CaCu₃ (#166) was studied in DFT (r2SCAN), where its energy above hull equals 11 meV/atom, its cohesive energy equals 3.54 eV/atom, its states at Fermi level equals 0.37 per eV per atom, its unenhanced Sommerfeld coefficient equals 3.48 mJ/(mol K²) and its density equals 6.06 g/cm³.

Within DFT (r2SCAN), W5Mo6Al (Immm) is found to have an energy above hull of 68 meV/atom, a cohesive energy of 6.46 eV/atom, a states at Fermi level of 0.65 per eV per atom, an unenhanced Sommerfeld coefficient of 18.4 mJ/(mol K²), a density of 13.46 g/cm³ and a formation energy with spin-orbit coupling of -0.014 eV/atom.

SrCoSn₂ (#63) was studied in DFT (r2SCAN), where its energy above hull equals 120 meV/atom, its cohesive energy equals 3.59 eV/atom, its states at Fermi level equals 0.40 per eV per atom, its unenhanced Sommerfeld coefficient equals 3.80 mJ/(mol K²), its density equals 6.33 g/cm³ and its formation energy with spin-orbit coupling equals -0.334 eV/atom.

Within DFT (r2SCAN), MgMnZn₄ (#216) is found to have an energy above hull of 14 meV/atom, a cohesive energy of 1.93 eV/atom, a states at Fermi level of 0.22 per eV per atom, an unenhanced Sommerfeld coefficient of 3.18 mJ/(mol K²) and a density of 6.23 g/cm³.

AgZn₁₄Ga (#38) was studied in DFT (r2SCAN), where its energy above hull equals 33 meV/atom, its cohesive energy equals 1.62 eV/atom, its states at Fermi level equals 0.21 per eV per atom, its unenhanced Sommerfeld coefficient equals 8.0 mJ/(mol K²) and its density equals 7.59 g/cm³.

Within DFT (r2SCAN), TiTa₂Mo₅ (#139) is found to have an energy above hull of 48 meV/atom, a cohesive energy of 6.23 eV/atom, a states at Fermi level of 0.67 per eV per atom, an unenhanced Sommerfeld coefficient of 12.72 mJ/(mol K²), a density of 11.45 g/cm³ and a formation energy with spin-orbit coupling of -0.136 eV/atom.

SrZr₂N₃ (#71) was studied in DFT (r2SCAN), where its energy above hull equals 59 meV/atom, its cohesive energy equals 6.23 eV/atom, its states at Fermi level equals 0.36 per eV per atom, its unenhanced Sommerfeld coefficient equals 5.10 mJ/(mol K²) and its density equals 5.73 g/cm³.

Within DFT (r2SCAN), HfIrGa (#189) is found to have an energy above hull of 0.0 meV/atom, a cohesive energy of 6.37 eV/atom, a states at Fermi level of 0.31 per eV per atom, an unenhanced Sommerfeld coefficient of 2.19 mJ/(mol K²), a density of 14.64 g/cm³ and a formation energy with spin-orbit coupling of -0.927 eV/atom.

Within DFT (r2SCAN), ThPdBeSi₂ (#119) is found to have an energy above hull of 11 meV/atom, a cohesive energy of 5.34 eV/atom, a states at Fermi level of 0.22 per eV per atom, an unenhanced Sommerfeld coefficient of 2.65 mJ/(mol K²), a density of 8.00 g/cm³ and a formation energy with spin-orbit coupling of -0.699 eV/atom.

Within DFT (r2SCAN), Nb₅AlSb₂ (#140) is found to have an energy above hull of 15 meV/atom, a cohesive energy of 5.48 eV/atom, a states at Fermi level of 0.45 per eV per atom, an unenhanced Sommerfeld coefficient of 8.48 mJ/(mol K²), a density of 8.30 g/cm³ and a formation energy with spin-orbit coupling of -0.377 eV/atom.

Within DFT (r2SCAN), Sc₄CoSe (#62) is found to have an energy above hull of 56 meV/atom, a cohesive energy of 4.56 eV/atom, a states at Fermi level of 0.67 per eV per atom, an unenhanced Sommerfeld coefficient of 9.54 mJ/(mol K²) and a density of 4.54 g/cm³.

Sr2Au4AlGe3 (P-4m2) was studied in DFT (r2SCAN), where its energy above hull equals 16 meV/atom, its cohesive energy equals 3.82 eV/atom, its states at Fermi level equals 0.36 per eV per atom, its unenhanced Sommerfeld coefficient equals 8.6 mJ/(mol K²), its density equals 9.42 g/cm³ and its formation energy with spin-orbit coupling equals -0.587 eV/atom.

Cs2TlTeSe (P21/m) was studied in r2SCAN+rVV10, where its energy above hull equals 29 meV/atom, its cohesive energy equals 2.81 eV/atom, its states at Fermi level equals 0.13 per eV per atom, its unenhanced Sommerfeld coefficient equals 1.60 mJ/(mol K²), its density equals 5.40 g/cm³ and its formation energy with spin-orbit coupling equals -0.982 eV/atom.

ScAgZn6 (P-6m2) was studied in DFT (r2SCAN), where its energy above hull equals 98 meV/atom, its cohesive energy equals 2.09 eV/atom, its states at Fermi level equals 0.23 per eV per atom, its unenhanced Sommerfeld coefficient equals 4.32 mJ/(mol K²) and its density equals 7.23 g/cm³.

Ti₂Pt₂In (#127) was studied in DFT (r2SCAN), where its energy above hull equals 14 meV/atom, its cohesive energy equals 5.48 eV/atom, its states at Fermi level equals 0.64 per eV per atom, its unenhanced Sommerfeld coefficient equals 7.60 mJ/(mol K²), its density equals 11.67 g/cm³ and its formation energy with spin-orbit coupling equals -0.849 eV/atom.

Sc₃Ru₂PtGa₃ (#189) was studied in DFT (r2SCAN), where its energy above hull equals 76 meV/atom, its cohesive energy equals 5.07 eV/atom, its states at Fermi level equals 0.60 per eV per atom, its unenhanced Sommerfeld coefficient equals 12.69 mJ/(mol K²), its density equals 8.11 g/cm³ and its formation energy with spin-orbit coupling equals -0.751 eV/atom.